## C12H9Cl4NO (space group P-1)
r2SCAN+rVV10 results
quadrupole coupling size (N): 3.62 MHz
highest NQR line (N): 3.03 MHz